DFT results

r²SCAN+rVV10 predicts that Pu$_{3}$NpCs$_{3}$Te$_{8}$ [No. 166] has a Cs 5p orbital occupancy per atom of 6.0, a barycentre of the filled part of the Cs 5p band referenced to the valence band edge E$_{v}$ of -8.93 eV, a Np 6d orbital occupancy per atom of 2.3, a Np 5f orbital occupancy per atom of 4.0, a barycentre of the filled part of the Np 5f band referenced to the valence band edge E$_{v}$ of -1.31 eV and a Pu 6d orbital occupancy per atom of 2.1. HSE06 with spin–orbit coupling predicts that electrons in SrGeO3 [C2/c] has a peak relaxation-time-normalized power factor at 300 K of 2.7 ×10¹⁰ W/(m K² s), a peak relaxation-time-normalized power factor at 600 K of 7.4 ×10¹⁰ W/(m K² s) and a peak relaxation-time-normalized power factor at 900 K of 13 ×10¹⁰ W/(m K² s). HSE06 with spin–orbit coupling gives electrons as charge carriers in BiSiTe$_{3}$ [No. 148] a thermopower S with 1e+18 carriers/cm³ at 600 K of -366 μV/K, a thermopower S with 1e+19 carriers/cm³ at 600 K of -218 μV/K and a thermopower S with 1e+20 carriers/cm³ at 600 K of -110 μV/K. MACE-MPA-0 (machine-learned potential) predicts that Zn3InAlSe6 [R3] (+3% biaxial strain in the (0001) plane, other dimensions held) has an energy relative to the unstrained structure of 13.57 meV atom⁻¹ and a mean in-plane stress (negative in compression) of 2.590 GPa.